Calculated properties

When a sheet of InGaSSe (two layers, turned 180°, Se over Ga) is calculated with PBE+D3(BJ), the adhesion energy between the two layers is 0.291 J/m².
We ran PBE+D3(BJ) on a sheet of GaS (two layers, turned 180°, S over S) and found that its adhesion energy between the two layers is 0.187 J/m².
When a sheet of InS (two layers, turned 180°, S over a hollow) is calculated with SevenNet-0+D3(BJ) (machine-learned potential), the adhesion energy between the two layers is 0.296 J/m².
When a 2D sheet of Sb2SSeTe (two monolayers in the same orientation, tellurium above selenium) is calculated with PBE+D3(BJ), the adhesion energy between the two layers is 0.407 J/m².